Computed values

Q: What does PBEsol give for ZnGa2S2Se2 [P1]?
A: The unit cell volume is 154.8 Å³, the number of formula units Z is 1 and the volume per atom is 22.12 Å³.

Task: estimate the PBEsol result for SbGa₂AlN₄ [Pm].
Answer: unit cell volume 99.39 Å³ and number of formula units Z 1

Task: estimate the PBEsol result for NiHfGe₂Si₂ [C2].
Answer: unit cell volume (12 atoms) 182.5 Å³ and volume per atom 15.21 Å³

Task: estimate the r²SCAN+D3(BJ) result for Sb2STe2 [Cm].
Answer: unit cell volume (20 atoms) 603.5 Å³

Q: What does PBE+D3(BJ) give for CdSnPBi [R3m]?
A: The unit cell volume (hexagonal axes) is 375.0 Å³ and the number of formula units Z is 3.

Task: estimate the r2SCAN result for Pd4Cu3Pb [I4/mmm].
Answer: unit cell volume (Z = 2) 235.3 Å³ and volume per atom 14.71 Å³

Task: estimate the r²SCAN0 result for Zr₇MnBa₁₆O₃₂ [P4/mmm].
Answer: unit cell volume 919.0 Å³, number of atoms in the cell 56 and volume per atom 16.41 Å³

Task: estimate the MS2 result for Mg₅TeSe₄ [Immm].
Answer: unit cell volume 427.7 Å³ and number of formula units Z 2

Task: estimate the r2SCAN result for U₂PaSb₂N₃ [P4/nmm].
Answer: unit cell volume (Z = 2) 319.0 Å³

Q: What does PBEsol give for Bi₂Sr₃ [R3̄c]?
A: The unit cell volume (hexagonal axes, Z = 6) is 1343 Å³.

Q: What does PBEsol give for Zn₃Hg₂Cd₃S₈ [P3m1]?
A: The unit cell volume is 365.0 Å³ and the number of atoms in the cell is 16.

Task: estimate the PBE result for Al₃Y₂LaO₉ [P3̄m1].
Answer: unit cell volume (Z = 1) 158.0 Å³ and volume per atom 10.53 Å³

Task: estimate the LDA result for rock-salt SiC [Fm3̄m].
Answer: unit cell volume (8 atoms) 64.25 Å³

Q: What does SOGGA give for Cs2MgGe [Cmcm]?
A: The unit cell volume is 641.3 Å³ and the number of formula units Z is 4.

Task: estimate the PBE result for TiHf₂SiO₈ [Cmm2].
Answer: unit cell volume 263.2 Å³ and number of formula units Z 2

Q: What does BEEF-vdW give for Mg₃LiRbO₄ [Cm]?
A: The unit cell volume (Z = 2) is 238.0 Å³.

Task: estimate the HSE06 result for W₃NiB₄ [Cm].
Answer: unit cell volume (16 atoms) 158.8 Å³

Task: estimate the HSE06 result for Cu₇Nb [Fm3̄m] (remark: doubtful).
Answer: unit cell volume (32 atoms) 420.8 Å³

Task: estimate the PET-OMat-S (machine-learned potential) result for Sn₂Au₂Ce [I4/mmm] (remark: doubtful: it relaxed to a cell whose proportions differ from the given one's by over 8%).
Answer: unit cell volume 253.2 Å³ and number of atoms in the cell 10

Q: What does PBEsol give for RuRhNi3 [Cm]?
A: The unit cell volume is 116.2 Å³, the number of atoms in the cell is 10 and the volume per atom is 11.62 Å³.

Task: estimate the PET-OMat-S (machine-learned potential) result for Pd₈Si₂P [C2/m].
Answer: unit cell volume (22 atoms) 322.8 Å³

Q: What does r2SCAN give for Ru₂Mg₁₃Gd₃Li₂ [P4/mmm]?
A: The unit cell volume (20 atoms) is 443.0 Å³.

Task: estimate the r2SCAN result for Ga₂AuSr₈ [Cm].
Answer: unit cell volume 924.0 Å³ and number of atoms in the cell 22

Task: estimate the PBEsol result for ordered Hf₀.₅Zr₀.₅O₂ [P4̄m2].
Answer: unit cell volume (6 atoms) 65.66 Å³

Q: What does PET-MAD-S 1.6 (machine-learned potential) give for Hf10Si6C [P-31m]?
A: The unit cell volume is 293.1 Å³ and the number of atoms in the cell is 17.

Q: What does HSE06 give for MnCu₂Ba₂O₂Se₂ [I4/mmm]?
A: The unit cell volume is 340.0 Å³ and the number of atoms in the cell is 18.

Task: estimate the PBEsol result for KP₆ [Pm3̄m].
Answer: unit cell volume (7 atoms) 200.5 Å³ and volume per atom 28.65 Å³

Task: estimate the r2SCAN result for Al₂Pd₂MgLi [P3̄m1].
Answer: unit cell volume 87.72 Å³, number of formula units Z 1 and volume per atom 14.62 Å³

Task: estimate the r2SCAN result for Pt₈NiW₂ [C2/m].
Answer: unit cell volume 329.3 Å³ and number of formula units Z 2

Q: What does PBE give for NiPtGeSi [Pmn2₁]?
A: The unit cell volume is 117.1 Å³, the number of atoms in the cell is 8 and the volume per atom is 14.63 Å³.

Task: estimate the r2SCAN result for GaRu₂Sc [P4/mmm].
Answer: unit cell volume (Z = 1) 58.96 Å³

Task: estimate the PBE result for Sn₃Pd₂NiNd₃ [P6̄2m].
Answer: unit cell volume 205.0 Å³, number of atoms in the cell 9 and volume per atom 22.78 Å³